Simulation summary

AlSiP [P3m1]; PBEsol; conventional cell volume (Z = 2): 122.6 Å³